DFT results

With G₀W₀@r2SCAN, we obtain for Be8Ge8BiP15 (space group No. 1) (start: r²SCAN, carriers: holes) a G0W0 hole effective mass along the lightest direction of 0.18 m_0, a hole mass m_h at the G_0W_0 level (max. over directions) of 5.11 m_0, an assured hole density-of-states effective mass (G0W0) of 0.58 m_0, a hole complexity factor (G0W0) of 1.7 and an assured hole complexity factor (G0W0) of 1.7.